Computed values

r²SCAN gives Ca2Pd3Ga4Sn in P-4m2 a Fermi-level density of states of 0.43 per eV per atom.

r²SCAN predicts that Fe<sub>3</sub>V<sub>4</sub>Sc<sub>2</sub>C<sub>3</sub> in C2/c, No. 15 has a Fermi-level density of states of 0.54 per eV per atom.

r²SCAN gives AsTeO<sub>5</sub> in C2/c, No. 15 a Fermi-level density of states of 0.063 per eV per atom.

r²SCAN predicts that Sn<sub>3</sub>Ba<sub>2</sub>Sb in Fmmm, No. 69 has a Fermi-level density of states of 0.42 per eV per atom.

r²SCAN gives Sc6CS3 in P21/c a Fermi-level density of states of 0.69 per eV per atom.

r²SCAN gives TaHf<sub>2</sub>B<sub>6</sub> in P6/mmm, No. 191 a Fermi-level density of states of 0.19 per eV per atom.

r²SCAN predicts that Cu3Au-type Zn<sub>3</sub>Mn has a Fermi-level density of states of 0.37 per eV per atom.

r2SCAN+rVV10 gives La4InSb2 in I-42d a Fermi-level density of states of 0.86 per eV per atom.